Within DD-RSH-CAM, Br on S's site in AgPS in Pnma is found to have a (0/+) level relative to the valence band maximum of 0.56 eV, a (0/+) level's depth below the conduction band minimum of 0.43 eV, a (-/0) level relative to the valence band maximum of 0.70 eV and a (-/0) level's depth below the conduction band minimum of 0.30 eV.
Within DFT-r2SCAN, C14 WBe₂(101̄1) surface in P6₃/mmc, no. 194 is found to have a surface energy γ of 3.65 J m⁻².
Within HSEsol, Bi₁₂In₂₀PoSe₄₇ in P1, no. 1 is found to have a magnetic moment per atom of 0.00 Bohr magnetons per atom.
Tb₄SiBr₆ in Pbam, no. 55 was studied in r2SCAN+rVV10, where its K_0 equals 21 GPa.
Within DFT-r2SCAN, RbY₃F₁₀(100) surface in Fm3̄m, no. 225 (outermost layer Y, subsurface half a layer of Rb and 4 F, from the bulk band edges) is found to have an E_vac − E_CBM of 0.09 eV.
Pd₄Cu in I4/m, no. 87 was studied in MVS, where its computed bandgap energy equals 0.00 eV.
In the lab, NaAlGe (P4/nmm) shows a = 4.163, c = 7.415 Å (anti-PbFCl type, single crystal, single-crystal XRD). Within vdW-DF2, NaAlGe in P4/nmm, no. 129 is found to have a unit-cell parameter a of 4.270 Å and a c of 7.498 Å.
Rb2AgVSe4 in Fddd (at 300 K) was studied in r2SCAN+rVV10, where its lattice contribution to the thermal conductivity parallel to a equals 0.64 W/(m K), its lattice thermal conductivity κ_l in the b direction equals 0.32 W/(m K) and its lattice thermal conductivity κ_l in the c direction equals 0.33 W/(m K).
Within DFT-r2SCAN, FeIr7 in Fm-3m (wavelength: 633, thickness: 10) is found to have a smallest eigenvalue of the plasma frequency tensor of 6.39 eV, a principal plasma energy ratio ħω_p,mid/ħω_p,max of 1, a R(633 nm) of 76 %, a plasmonic FOM (−Re ε/Im ε) at 633 nm of 0.66, a lightness L* of 89 and a color coordinate a* of 0.00.
Within DFT-r2SCAN, AgH₂F₃ in C2/c, no. 15 is found to have an E above hull of 15 meV per atom, a cohesive energy (E_coh) of 3.20 eV per atom and a crystal density of 4.53 g/cm3.
a film of zinc-blende ZnTe(111)A on trigonal SrZn₂As₂(0001), fit 2 was studied in r2SCAN+rVV10 with HSE06 band edges, where its VBM of ZnTe relative to SrZn₂As₂ equals -0.323 eV and its CBM of ZnTe relative to SrZn₂As₂ equals 0.623 eV.
La₂AgZn in Pmm2, no. 25 was studied in DFT-r2SCAN, where its silver electric field gradient (V_zz) equals 3.73 ×10²¹ V/m², its EFG asymmetry parameter η at the Ag site equals 0.24, its zinc electric field gradient (V_zz) equals 1.67 ×10²¹ V/m², its EFG asymmetry parameter η at the Zn site equals 0.72, its magnitude of e²qQ/h at the Zn site equals 4.92 MHz and its highest ν_NQR(Zn) equals 1.36 MHz.